First-principles data

Compound	Symmetry	Method	Volume [Å³ per atom]
Ni6AlSb	P4/mmm	DFT (r2SCAN)	12
Al5Sb4P	R3m	r²SCAN+rVV10	27